First-principles data

crystal; space group; functional; pressure derivative of the highest zone-centre vibrational frequency [cm⁻¹ per GPa]; Gruneisen parameter of the highest-frequency Gamma-point phonon; pressure coefficient of the highest-frequency Raman mode [cm⁻¹ per GPa]; minimum Grüneisen parameter of zone-center modes above 50 cm⁻¹; hydrostatic bulk modulus [GPa]; highest Γ-point phonon frequency without LO–TO splitting [1/cm]
tetragonal Ta4OsSi3; I4/mcm; DFT-r2SCAN; 3.30; 1.65; 3.30; 1.19; 239; 477